Calculated properties

Crystal, Space group, Functional, Result
ZrSnO4, "C2/m, no. 12", rigid-ion Morse (force field), unit cell volume 348.6 Å³; number of formula units Z 4; volume per atom 14.53 Å³
Ta2ZrN3, "P6_3/mmc, no. 194", r2SCAN+SOC, unit cell volume 135.2 Å³; number of atoms in the cell 12
GePb5C2, "Pm, no. 6", GGA-PBEsol, unit cell volume 213.3 Å³; number of formula units Z 1; volume per atom 26.67 Å³
Cs2ZnTiTe4, "I-42m, no. 121", r2SCAN+SOC, unit cell volume 605.5 Å³; number of atoms in the cell 16
BeNi, Pm-3m, GGA-PBEsol, unit cell volume (2 atoms) 17.24 Å³; volume per atom 8.619 Å³
wurtzite CdS, "P6_3mc, no. 186", LDA, unit cell volume (4 atoms) 95.07 Å³; volume per atom 23.77 Å³
Si9Se2, P-4m2, r2SCAN+rVV10, unit cell volume (Z = 1) 237.7 Å³; volume per atom 21.61 Å³
Mg3ZrTi2Pd6, "Immm, no. 71", PET-OMAD-S (machine-learned potential), unit cell volume 381.2 Å³; number of formula units Z 2
Ga6ON5, P3m1, r²SCAN, unit cell volume 140.4 Å³; number of atoms in the cell 12; volume per atom 11.70 Å³
AgAlSTe, "Cc, no. 9", r2SCAN+D3(BJ)+SOC, unit cell volume 402.3 Å³; number of formula units Z 4; volume per atom 25.15 Å³
MgPtSi, F-43m, GGA-PBEsol, unit cell volume 207.2 Å³; number of atoms in the cell 12; volume per atom 17.27 Å³
Ba3Fe2O5S, "P4/mmm, no. 123", GGA-PBEsol, unit cell volume 176.7 Å³; number of formula units Z 1; volume per atom 16.06 Å³
TaWB, "Cmcm, no. 63", r²SCAN, unit cell volume 153.7 Å³; number of atoms in the cell 12
Ta2Fe3Ga, "P6_3/mmc, no. 194", r²SCAN, unit cell volume (12 atoms) 162.8 Å³
NaRhO2, R-3m, r²SCAN, unit cell volume (hexagonal axes) 128.9 Å³; number of atoms in the cell 12; volume per atom 10.74 Å³
Li3NiCu5Ge3, "P4/nmm, no. 129", r²SCAN, unit cell volume 292.3 Å³; number of formula units Z 2
MgBeZn2O4, I-42m, r²SCAN, unit cell volume (Z = 2) 165.3 Å³
spodumene (LiAlSi2O6), -, optB88-vdW, unit cell volume 396.8 Å³; number of atoms in the cell 40
ZnNi3B4O10, "P1, no. 1", r2SCAN+U, unit cell volume 169.6 Å³; number of formula units Z 1; volume per atom 9.420 Å³
Cd4SSe2Te, P4/mmm, GGA-PBEsol, unit cell volume 184.1 Å³; number of formula units Z 1
CsRbTlInO4, P2/m, r2SCAN+D4, unit cell volume 134.2 Å³; number of atoms in the cell 8; volume per atom 16.77 Å³
TaWSe4, P-6m2, PBE+D3(BJ), unit cell volume (Z = 1) 122.5 Å³
Ga2Al3InN6, P1, r²SCAN, unit cell volume 138.2 Å³; number of atoms in the cell 12; volume per atom 11.52 Å³
LiVO3, "Cm, no. 8", BEEF-vdW, unit cell volume 156.8 Å³; number of atoms in the cell 10
CuBiSbCl, P3m1, PBE+D3(BJ), unit cell volume 117.6 Å³; number of formula units Z 1; volume per atom 29.41 Å³
LaRuGeF, "P4/nmm, no. 129", r²SCAN, unit cell volume (Z = 2) 145.3 Å³
KMo4O8, "I4/m, no. 87", r2SCAN+U+rVV10, unit cell volume (26 atoms) 340.1 Å³; volume per atom 13.08 Å³
LaWO4, "Cmmm, no. 65", HSE06, unit cell volume (Z = 2) 172.0 Å³; volume per atom 14.34 Å³
FeSi-type RuSi, "P2_13, no. 198", PET-MAD-S 1.6 (machine-learned potential), unit cell volume 104.9 Å³; number of atoms in the cell 8; volume per atom 13.12 Å³
Ga3Al2P5, "R3m, no. 160", GGA-PBE, unit cell volume (hexagonal axes) 626.5 Å³; number of formula units Z 3
HfTiN2, "P4/mmm, no. 123", GGA-PBEsol, unit cell volume 41.93 Å³; number of formula units Z 1
GeSe, P63mc, LDA, unit cell volume 106.6 Å³; number of atoms in the cell 4